{"compound": "Ge1 O2", "space_group": "#5", "method": "DFT-r2SCAN", "remark": "signs depend on the cell's orientation", "d14 [pC/N]": -8.7, "d16 [pC/N]": -1.8, "d21 [pC/N]": 1.6, "d22 [pC/N]": -2.9, "d23 [pC/N]": 1.0, "d25 [pC/N]": 1.0}
{"compound": "strontium silver nitride (Sr₆Ag₁₆N)", "space_group": "#229", "method": "DFT-r2SCAN", "average Bader charge of Sr [e]": 1.38, "average Bader charge of Ag [e]": -0.39, "average Bader charge of N [e]": -2.03}
{"compound": "lanthanum manganese tin oxide (La₂MnSnO₆)", "space_group": "#148", "method": "r2SCAN+U", "principal EFG component Vzz at the La site [×10²¹ V/m²]": 17.7, "La-site field-gradient asymmetry parameter": 0.00, "La quadrupolar coupling magnitude [MHz]": 88.4, "highest La NQR frequency [MHz]": 18.9, "principal EFG component Vzz at the Mn site [×10²¹ V/m²]": 2.00, "Mn-site field-gradient asymmetry parameter": 0.01}
{"compound": "amorphous (SiO₂)₀.₆₆₇(K₂O)₀.₁₉₃(Na₂O)₀.₁₄", "method": "r2SCAN+rVV10", "remark": "a learned potential made the glass", "cv (harmonic, 100 K) [J g⁻¹ K⁻¹]": 0.366, "cv (harmonic, 150 K) [J g⁻¹ K⁻¹]": 0.512, "cv (harmonic, 200 K) [J g⁻¹ K⁻¹]": 0.621, "cv (harmonic, 250 K) [J g⁻¹ K⁻¹]": 0.705, "cv (harmonic, 300 K) [J g⁻¹ K⁻¹]": 0.773, "cv (harmonic, 400 K) [J g⁻¹ K⁻¹]": 0.873}
{"compound": "Ti₃PdIn₄ intermetallic", "space_group": "#123", "method": "DFT-r2SCAN", "Ti 3d electron count per atom (filled states)": 2.9, "occupied Ti 3d band center relative to the Fermi level [eV]": -1.22, "Pd 4d electron count per atom (filled states)": 9.4, "occupied Pd 4d band center relative to the Fermi level [eV]": -3.20, "In 5s electron count per atom (filled states)": 1.1, "occupied In 5s band center relative to the Fermi level [eV]": -6.32}
{"compound": "V₇Al₄₅ intermetallic", "space_group": "#12", "system": "(0 0 1) surface, outermost layer half a plane of Al, subsurface Al and Al", "method": "DFT-r2SCAN", "mean tensile surface stress (τ11 + τ22)/2 [N/m]": 2.0}
{"compound": "lithium oxide (Li₂O₂)", "space_group": "#12", "system": "nitrogen substituting for oxygen", "method": "r2SCAN with HSE06 band edges", "(+1/0) defect level above the top of the valence band [eV]": 1.28, "(+1/0) defect level below the bottom of the conduction band [eV]": 3.62, "(0/−1) defect level above the top of the valence band [eV]": 3.66, "(0/−1) defect level below the bottom of the conduction band [eV]": 1.25}
{"compound": "Sc3PtC", "space_group": "Imma", "method": "DFT-r2SCAN", "imaginary part of the interband dielectric function at 3 eV": 10, "imaginary part of the interband dielectric function at 5 eV": 8.7}
{"compound": "SrMnGe", "space_group": "P4/nmm", "system": "(100) surface, 9.9 Å film", "method": "DFT-HSE06", "calculated electronic band gap [eV]": 0.00}
{"compound": "ZrCu4Ag", "space_group": "F-43m", "method": "DFT-r2SCAN", "R at λ = 450 nm [%]": 53, "R at λ = 550 nm [%]": 62, "R at λ = 633 nm [%]": 59, "R at λ = 650 nm [%]": 59}
{"compound": "Mn6O7F5", "space_group": "C2", "method": "r2SCAN+U", "Mn 3d electron count per atom (filled states)": 4.8, "Mn 3d-band center vs. VBM (occupied states) [eV]": -3.56, "O 2p electron count per atom (filled states)": 5.0, "O 2p-band center vs. VBM (occupied states) [eV]": -3.03, "F 2p electron count per atom (filled states)": 5.7, "F 2p-band center vs. VBM (occupied states) [eV]": -4.97}
{"compound": "Al4As2O9", "space_group": "Pbam", "system": "at 600 K", "method": "DFT-r2SCAN", "single-grain lattice thermal conductivity κl (a axis, 100 nm grain) [W/m-K]": 4.3, "lattice thermal conductivity along the b axis within a single 100 nm grain [W/m-K]": 5.1, "grain-interior phonon thermal conductivity parallel to c at 100 nm grain size [W/m-K]": 6.7}